- non-crystalline Nb₀.₁₉Ti₀.₁₂Ta₀.₀₆Te₀.₆₃O₂.₁₂₅: r2SCAN (remark: a learned potential made the glass) low-frequency dielectric constant 25.147
- amorphous Ge40Se39S21: r2SCAN (remark: a learned potential made the glass) low-frequency dielectric constant 12.749
- non-crystalline In₀.₅₆Sn₀.₂₅Zr₀.₁₉O₁.₇₂: r2SCAN (remark: a learned potential made the glass) low-frequency dielectric constant 16.1
- non-crystalline Ga₂₉Ge₁₂Te₅₉: r2SCAN (remark: a learned potential made the glass) low-frequency dielectric constant 17.070
- non-crystalline As₃₅Se₆₅: r2SCAN (remark: a learned potential made the glass) low-frequency dielectric constant 10.781
- non-crystalline Se₆₈Si₃₂: r2SCAN (remark: a learned potential made the glass) low-frequency dielectric constant 5.676
- amorphous H45C25Si20O10 at 2.290 g/cm³: r2SCAN (remark: a learned potential made the glass) low-frequency dielectric constant 5.69
- amorphous Ga28Ge28Se44: r2SCAN (remark: a learned potential made the glass) low-frequency dielectric constant 15.6
- non-crystalline In₀.₆₃Ga₀.₂₉Sn₀.₀₈O₁.₅₄: r2SCAN (remark: a learned potential made the glass) low-frequency dielectric constant 14.239
- amorphous Ge35Sb20Se45: r2SCAN (remark: a learned potential made the glass) low-frequency dielectric constant 22.803
- non-crystalline Ge₉In₅Sb₂₃Se₆₃: r2SCAN (remark: a learned potential made the glass) low-frequency dielectric constant 16.611
- non-crystalline In₀.₈₁Sn₀.₁₉O₁.₅₉₅: r2SCAN (remark: a learned potential made the glass) low-frequency dielectric constant 15.692
- non-crystalline Si₀.₇₅B₀.₂₅OxNy (N/(N+O) = 0.62): r2SCAN (remark: a learned potential made the glass) low-frequency dielectric constant 6.02